Zn2YSi2 (space group P4/mmm)
functional: r2SCAN meta-GGA
mean atomic volume: 17.3 Å³/atom

tetragonal CoIrW2 (space group P4/mmm, No. 123)
functional: DFT (PBEsol)
mean atomic volume: 13.8 Å³/atom

orthorhombic AgGaZr2 (space group Pmm2, No. 25)
functional: DFT (PBEsol)
mean atomic volume: 18.8 Å³/atom

monoclinic Ag2O4Y (space group C2/c, No. 15)
functional: r2SCAN meta-GGA
mean atomic volume: 12.6 Å³/atom

monoclinic HgS3Zn2 (space group Cm, No. 8)
functional: r2SCAN meta-GGA
mean atomic volume: 21.6 Å³/atom

trigonal CaO6TaU (space group P-31c, No. 163)
functional: r²SCAN+U
mean atomic volume: 14.3 Å³/atom

trigonal Hg5STe5Zn (space group P3m1, No. 156)
functional: Stillinger-Weber (force field)
mean atomic volume: 31.1 Å³/atom

orthorhombic GeKNaO3 (space group Pna2_1, No. 33)
functional: r2SCAN meta-GGA
mean atomic volume: 14.6 Å³/atom